Simulation summary

Q: What does HSE06 with spin–orbit coupling give for ordered CdGe0.5Si0.5As2 [I-4]?
A: The undoped Seebeck coefficient (a, 600 K) is -588 μV/K, the undoped Seebeck coefficient (a, 900 K) is -391 μV/K, the undoped Seebeck coefficient (c, 600 K) is -507 μV/K and the undoped Seebeck coefficient (c, 900 K) is -359 μV/K.

Task: estimate the r2SCAN with spin–orbit coupling result for perovskite SrTaO2N [I4/mcm] (remark: The undoped crystal's own electrons and holes change the coefficient by 10 μV/K or more up to 10¹⁸ per cm³ at 900 K, and the second set's often at heavier doping and lower temperature too. Those values hang on the gap, and on giving electrons and holes the same relaxation time. r2SCAN usually makes a gap too narrow. HSE06 gives these bands a gap of 1.94 eV).
Answer: undoped Seebeck coefficient (a, 600 K) -805 μV/K, undoped Seebeck coefficient (a, 900 K) -627 μV/K, undoped Seebeck coefficient (c, 600 K) 582 μV/K and undoped Seebeck coefficient (c, 900 K) 352 μV/K

Q: What does r2SCAN with spin–orbit coupling give for CuC2NH2Br [P-1] (remark: The undoped crystal's own electrons and holes change the coefficient by 10 μV/K or more up to 10¹⁹ per cm³ at 900 K, and the second set's often at heavier doping and lower temperature too. Those values hang on the gap, and on giving electrons and holes the same relaxation time. r2SCAN usually makes a gap too narrow. HSE06 gives these bands a gap of 2.04 eV)?
A: The undoped Seebeck coefficient (best conducting, 600 K) is -317 μV/K, the undoped Seebeck coefficient (best conducting, 900 K) is -168 μV/K, the undoped Seebeck coefficient (second, 600 K) is 36 μV/K, the undoped Seebeck coefficient (second, 900 K) is -51 μV/K, the undoped Seebeck coefficient (third, 600 K) is 423 μV/K and the undoped Seebeck coefficient (third, 900 K) is 230 μV/K.

Q: What does r2SCAN with spin–orbit coupling give for Ba8As5F [I-4] (remark: The undoped crystal's own electrons and holes change the coefficient by 10 μV/K or more up to 10¹⁸ per cm³ at 900 K, and the second set's often at heavier doping and lower temperature too. Those values hang on the gap, and on giving electrons and holes the same relaxation time. r2SCAN usually makes a gap too narrow. HSE06 gives these bands a gap of 1.40 eV)?
A: The undoped Seebeck coefficient (a, 900 K) is -181 μV/K, the undoped Seebeck coefficient (c, 600 K) is -687 μV/K and the undoped Seebeck coefficient (c, 900 K) is -525 μV/K.

Task: estimate the HSE06 with spin–orbit coupling result for LaCuMgSe3 [P2_1/m].
Answer: undoped Seebeck coefficient (second, 900 K) -795 μV/K and undoped Seebeck coefficient (third, 900 K) -699 μV/K

Q: What does r2SCAN with spin–orbit coupling give for beta-SnS [Cmcm] (remark: The undoped crystal's own electrons and holes change the coefficient by 10 μV/K or more up to 10¹⁸ per cm³ at 600 K and up to 10¹⁹ at 900 K, and the second set's often at heavier doping and lower temperature too. Those values hang on the gap, and on giving electrons and holes the same relaxation time. r2SCAN usually makes a gap too narrow. HSE06 gives these bands a gap of 0.55 eV)?
A: The undoped Seebeck coefficient (300 K) is 190 μV/K, the undoped Seebeck coefficient (600 K) is 99 μV/K and the undoped Seebeck coefficient (900 K) is 59 μV/K.

Task: estimate the HSE06 with spin–orbit coupling result for AgIn3Se5 [P1].
Answer: undoped Seebeck coefficient (best conducting, 900 K) -436 μV/K, undoped Seebeck coefficient (second, 900 K) -544 μV/K and undoped Seebeck coefficient (third, 900 K) -643 μV/K

Task: estimate the r2SCAN with spin–orbit coupling result for ZrTi2Ni4As4 [Pm] (remark: The undoped crystal's own electrons and holes change the coefficient by 10 μV/K or more up to 10²¹ per cm³ at 300 K, up to 10²¹ at 600 K and up to 10²¹ at 900 K, and the second set's often at heavier doping and lower temperature too. Those values, of which some even have their sign reversed, hang on the overlap, and on giving electrons and holes the same relaxation time. r2SCAN can close a real gap. HSE06 gives these bands no gap).
Answer: undoped Seebeck coefficient (third, 300 K) -22 μV/K, undoped Seebeck coefficient (third, 600 K) -34 μV/K and undoped Seebeck coefficient (third, 900 K) -40 μV/K

Task: estimate the HSE06 with spin–orbit coupling result for Ag2HgSnTe2S2 [C2].
Answer: undoped Seebeck coefficient (best conducting, 300 K) -474 μV/K, undoped Seebeck coefficient (best conducting, 600 K) -333 μV/K, undoped Seebeck coefficient (best conducting, 900 K) -233 μV/K, undoped Seebeck coefficient (second, 300 K) -677 μV/K, undoped Seebeck coefficient (second, 600 K) -366 μV/K and undoped Seebeck coefficient (second, 900 K) -256 μV/K

Task: estimate the r2SCAN with spin–orbit coupling result for HfAuIn [F-43m] (remark: The undoped crystal's own electrons and holes change the coefficient by 10 μV/K or more up to 10¹⁹ per cm³ at 600 K and up to 10²⁰ at 900 K, and the second set's often at heavier doping and lower temperature too. Those values, of which some even have their sign reversed, hang on the gap, and on giving electrons and holes the same relaxation time. HSE06 gives these bands a gap of 0.51 eV).
Answer: undoped Seebeck coefficient (300 K) -362 μV/K, undoped Seebeck coefficient (600 K) -207 μV/K and undoped Seebeck coefficient (900 K) -157 μV/K

Q: What does r2SCAN with spin–orbit coupling give for YNbPt2Sn2 [Pmn2_1] (remark: The undoped crystal's own electrons and holes change the coefficient by 10 μV/K or more up to 10¹⁸ per cm³ at 600 K and up to 10¹⁹ at 900 K, and the second set's often at heavier doping and lower temperature too. Those values, of which some even have their sign reversed, hang on the gap, and on giving electrons and holes the same relaxation time. HSE06 gives these bands a gap of 0.93 eV)?
A: The undoped Seebeck coefficient (c, 300 K) is -485 μV/K, the undoped Seebeck coefficient (c, 600 K) is -287 μV/K and the undoped Seebeck coefficient (c, 900 K) is -224 μV/K.

Q: What does HSE06 with spin–orbit coupling give for RuAsP [Pmn2_1]?
A: The undoped Seebeck coefficient (a, 600 K) is -158 μV/K, the undoped Seebeck coefficient (a, 900 K) is -161 μV/K, the undoped Seebeck coefficient (b, 600 K) is 608 μV/K, the undoped Seebeck coefficient (b, 900 K) is 444 μV/K, the undoped Seebeck coefficient (c, 600 K) is -12 μV/K and the undoped Seebeck coefficient (c, 900 K) is -42 μV/K.

Task: estimate the r2SCAN with spin–orbit coupling result for Cd2Ge2AsP3 [C2] (remark: The undoped crystal's own electrons and holes change the coefficient by 10 μV/K or more up to 10¹⁸ per cm³ at 900 K, and the second set's often at heavier doping and lower temperature too. Those values hang on the gap, and on giving electrons and holes the same relaxation time. r2SCAN usually makes a gap too narrow. HSE06 gives these bands a gap of 1.34 eV).
Answer: undoped Seebeck coefficient (best conducting, 600 K) -427 μV/K, undoped Seebeck coefficient (best conducting, 900 K) -306 μV/K, undoped Seebeck coefficient (second, 600 K) -500 μV/K, undoped Seebeck coefficient (second, 900 K) -330 μV/K, undoped Seebeck coefficient (third, 600 K) -542 μV/K and undoped Seebeck coefficient (third, 900 K) -349 μV/K

Q: What does r2SCAN with spin–orbit coupling give for Li2Si [R-3m] (remark: The undoped crystal's own electrons and holes change the coefficient by 10 μV/K or more up to 10²¹ per cm³ at 300 K, up to 10²¹ at 600 K and up to 10²¹ at 900 K, and the second set's often at heavier doping and lower temperature too. Those values, of which some even have their sign reversed, hang on the overlap, and on giving electrons and holes the same relaxation time. r2SCAN can close a real gap. HSE06 gives these bands no gap)?
A: The undoped Seebeck coefficient (a, 300 K) is -2 μV/K, the undoped Seebeck coefficient (a, 600 K) is -5 μV/K, the undoped Seebeck coefficient (a, 900 K) is -7 μV/K, the undoped Seebeck coefficient (c, 300 K) is -5 μV/K, the undoped Seebeck coefficient (c, 600 K) is -10 μV/K and the undoped Seebeck coefficient (c, 900 K) is -15 μV/K.

Q: What does r2SCAN with spin–orbit coupling give for RuGa3 [P4_2/mnm] (remark: The undoped crystal's own electrons and holes change the coefficient by 10 μV/K or more up to 10¹⁸ per cm³ at 600 K and up to 10¹⁹ at 900 K, and the second set's often at heavier doping and lower temperature too. Those values hang on the gap, and on giving electrons and holes the same relaxation time. HSE06 gives these bands a gap of 0.80 eV)?
A: The undoped Seebeck coefficient (a, 300 K) is 441 μV/K, the undoped Seebeck coefficient (a, 600 K) is 292 μV/K, the undoped Seebeck coefficient (a, 900 K) is 229 μV/K, the undoped Seebeck coefficient (c, 300 K) is 454 μV/K, the undoped Seebeck coefficient (c, 600 K) is 335 μV/K and the undoped Seebeck coefficient (c, 900 K) is 246 μV/K.

Task: estimate the HSE06 with spin–orbit coupling result for ZrSnTe [P4/nmm].
Answer: undoped Seebeck coefficient (600 K) 16 μV/K and undoped Seebeck coefficient (900 K) 23 μV/K

Q: What does HSE06 with spin–orbit coupling give for Ag2PdO2 [Immm]?
A: The undoped Seebeck coefficient (600 K) is -143 μV/K and the undoped Seebeck coefficient (900 K) is -144 μV/K.

Q: What does r2SCAN with spin–orbit coupling give for bismuth(III) sulfide [R-3m] (remark: The undoped crystal's own electrons and holes change the coefficient by 10 μV/K or more up to 10¹⁹ per cm³ at 600 K and up to 10²⁰ at 900 K, and the second set's often at heavier doping and lower temperature too. Those values, of which some even have their sign reversed, hang on the gap, and on giving electrons and holes the same relaxation time. r2SCAN usually makes a gap too narrow. HSE06 gives these bands a gap of 0.61 eV)?
A: The undoped Seebeck coefficient (300 K) is -323 μV/K, the undoped Seebeck coefficient (600 K) is -147 μV/K and the undoped Seebeck coefficient (900 K) is -89 μV/K.

Q: What does HSE06 with spin–orbit coupling give for Ca2Ir2Si [C2/c]?
A: The undoped Seebeck coefficient (300 K) is -5 μV/K, the undoped Seebeck coefficient (600 K) is -8 μV/K and the undoped Seebeck coefficient (900 K) is -10 μV/K.

Task: estimate the r2SCAN with spin–orbit coupling result for In2SiTe6 [C2/c] (remark: The undoped crystal's own electrons and holes change the coefficient by 10 μV/K or more up to 10¹⁹ per cm³ at 900 K, and the second set's often at heavier doping and lower temperature too. Those values, of which some even have their sign reversed, hang on the gap, and on giving electrons and holes the same relaxation time. r2SCAN usually makes a gap too narrow. HSE06 gives these bands a gap of 1.22 eV).
Answer: undoped Seebeck coefficient (600 K) -350 μV/K and undoped Seebeck coefficient (900 K) -221 μV/K

Q: What does r2SCAN with spin–orbit coupling give for ordered Sc2Te2.5S0.5 [C2/m] (remark: The undoped crystal's own electrons and holes change the coefficient by 10 μV/K or more up to 10²¹ per cm³ at 300 K, up to 10²¹ at 600 K and up to 10²¹ at 900 K, and the second set's often at heavier doping and lower temperature too. Those values, of which some even have their sign reversed, hang on the overlap, and on giving electrons and holes the same relaxation time. r2SCAN can close a real gap)?
A: The undoped Seebeck coefficient (second, 600 K) is -15 μV/K and the undoped Seebeck coefficient (second, 900 K) is -30 μV/K.

Task: estimate the r2SCAN with spin–orbit coupling result for LiSrBi [Pnma] (remark: The undoped crystal's own electrons and holes change the coefficient by 10 μV/K or more up to 10¹⁸ per cm³ at 600 K and up to 10¹⁹ at 900 K, and the second set's often at heavier doping and lower temperature too. Those values hang on the gap, and on giving electrons and holes the same relaxation time. r2SCAN usually makes a gap too narrow).
Answer: undoped Seebeck coefficient (c, 300 K) 441 μV/K, undoped Seebeck coefficient (c, 600 K) 143 μV/K and undoped Seebeck coefficient (c, 900 K) 72 μV/K

Q: What does r2SCAN with spin–orbit coupling give for Cu2CdGeTe2Se2 [C2] (remark: The undoped crystal's own electrons and holes change the coefficient by 10 μV/K or more up to 10¹⁸ per cm³ at 300 K, up to 10¹⁹ at 600 K and up to 10²⁰ at 900 K, and the second set's often at heavier doping and lower temperature too. Those values, of which some even have their sign reversed, hang on the gap, and on giving electrons and holes the same relaxation time. r2SCAN usually makes a gap too narrow. HSE06 gives these bands a gap of 0.69 eV)?
A: The undoped Seebeck coefficient (third, 300 K) is -216 μV/K, the undoped Seebeck coefficient (third, 600 K) is -150 μV/K and the undoped Seebeck coefficient (third, 900 K) is -46 μV/K.

Q: What does HSE06 with spin–orbit coupling give for Bi2Ge2S5 [P-3m1]?
A: The undoped Seebeck coefficient (a, 300 K) is -284 μV/K, the undoped Seebeck coefficient (a, 600 K) is -81 μV/K, the undoped Seebeck coefficient (c, 300 K) is 825 μV/K, the undoped Seebeck coefficient (c, 600 K) is 595 μV/K and the undoped Seebeck coefficient (c, 900 K) is 468 μV/K.

Q: What does HSE06 hybrid DFT give for TlTbTe2 [R-3m]?
A: The undoped Seebeck coefficient (600 K) is 275 μV/K and the undoped Seebeck coefficient (900 K) is 166 μV/K.

Task: estimate the r2SCAN with spin–orbit coupling result for MgHg2Cd2Se5 [I-4m2] (remark: The undoped crystal's own electrons and holes change the coefficient by 10 μV/K or more up to 10¹⁸ per cm³ at 600 K and up to 10¹⁹ at 900 K, and the second set's often at heavier doping and lower temperature too. Those values, of which some even have their sign reversed, hang on the gap, and on giving electrons and holes the same relaxation time. r2SCAN usually makes a gap too narrow. HSE06 gives these bands a gap of 0.87 eV).
Answer: undoped Seebeck coefficient (a, 300 K) -596 μV/K, undoped Seebeck coefficient (a, 600 K) -291 μV/K, undoped Seebeck coefficient (a, 900 K) -189 μV/K, undoped Seebeck coefficient (c, 300 K) -751 μV/K, undoped Seebeck coefficient (c, 600 K) -404 μV/K and undoped Seebeck coefficient (c, 900 K) -286 μV/K

Q: What does r2SCAN with spin–orbit coupling give for Th2Re2Si2C [C2/m] (remark: The undoped crystal's own electrons and holes change the coefficient by 10 μV/K or more up to 10²¹ per cm³ at 300 K, up to 10²¹ at 600 K and up to 10²¹ at 900 K, and the second set's often at heavier doping and lower temperature too. Those values, of which some even have their sign reversed, hang on the overlap, and on giving electrons and holes the same relaxation time. r2SCAN can close a real gap. HSE06 gives these bands no gap)?
A: The undoped Seebeck coefficient (third, 300 K) is 18 μV/K, the undoped Seebeck coefficient (third, 600 K) is 42 μV/K and the undoped Seebeck coefficient (third, 900 K) is 62 μV/K.